Formula; Space group; Method; Electronic heat capacity coefficient γ [mJ/(mol K²)]
tetragonal DyRu2Pb2; No. 139; PBEsol+DMFT; 6.660